DFT results

TlBa2O3Br in P4/nmm, tetragonal was studied in r2SCAN, where its unit cell volume (Z = 2) equals 296.2 Å³ and its volume per atom equals 21.16 Å³.
SrNbAsO6 in P312, trigonal was studied in SCAN, where its volume of the conventional unit cell (9 atoms) equals 122.8 Å³ and its volume per atom equals 13.64 Å³.
MgIn2SiSe6 in R-3, rhombohedral was studied in PBEsol, where its volume of the unit cell (hexagonal axes) equals 689.1 Å³ and its number of formula units Z equals 3.
Within r2SCAN+rVV10, C10H12Cl4MnN2 in P-1, triclinic is found to have a unit cell volume (58 atoms) of 716.3 Å³ and a volume per atom of 12.35 Å³.
PrMoO4Cl in P2_1/c, monoclinic was studied in r2SCAN, where its unit cell volume equals 885.4 Å³ and its number of formula units Z equals 8.
Pt2Ga2Al in P-3m1, trigonal was studied in GAM, where its cell volume V (5 atoms) equals 84.16 Å³ and its volume per atom equals 16.83 Å³.
Within r2SCAN, La2HfRh4Sn3 in P-4m2, tetragonal is found to have a conventional cell volume (10 atoms) of 217.9 Å³ and a volume per atom of 21.79 Å³.
Within r2SCAN, CaPtH4 in Immm, orthorhombic is found to have a unit cell volume of 129.9 Å³ and a number of formula units Z of 2.